First-principles data

GaMoI2Br4 (space group No. 51) by r2SCAN+U+rVV10 => cell volume V (16 atoms) 514.6 Å³, volume per atom 32.16 Å³
TeSe3O8 (space group Pm) by HSE06+D3 => cell volume V (Z = 1) 180.0 Å³, volume per atom 15.00 Å³
Pd$_{5}$Cu$_{4}$Ge$_{2}$Sb (space group P3m1, trigonal) by DFT (PBEsol) => cell volume (Z = 1) 171.8 Å³, volume per atom 14.32 Å³
Sr$_{2}$IrPtCN (space group F222, orthorhombic) by DFT (PBEsol) => volume of the conventional unit cell (48 atoms) 900.1 Å³, volume per atom 18.75 Å³
potassium tin chloride (K$_{2}$SnCl$_{6}$) (space group P$\bar{3}$m1, trigonal) by r2SCAN+rVV10 => cell volume 240.8 Å³, number of atoms in the cell 9, volume per atom 26.75 Å³
HfAl2 (space group P6/mmm) by DFT (PBEsol) => volume of the conventional unit cell (Z = 1) 51.78 Å³
intermetallic Fe$_{3}$Ag$_{5}$CoNi (space group Pm, monoclinic) by PET-OMat-S (machine-learned potential) => unit cell volume 147.8 Å³, number of atoms in the cell 10
La14InSn (space group P4/mmm) by r2SCAN meta-GGA => volume of the conventional unit cell 560.0 Å³, number of formula units Z 1